Sc2 Te1 in I4/mmm (biaxial ε<sub>∥</sub> = +3%, (001) plane) was studied in LDA, where its atomic volume equals 22 Å³/atom.
Co1 Ga3 Ti4 in Pmm2 was studied in r2SCAN+SOC, where its orbital moment per Co atom (M ∥ a) equals 0.035 Bohr magnetons and its cobalt orbital moment m<sub>orb</sub> for S ∥ c equals 0.038 Bohr magnetons.
Cu3TiO4 in P-1 was studied in r2SCAN+U, where its shear modulus of elasticity equals 40 GPa and its E-modulus equals 109 GPa.
Cu5 Ni4 in I4/mmm was studied in PET-OMat-S (machine-learned potential), where its atomic volume equals 11 Å³/atom.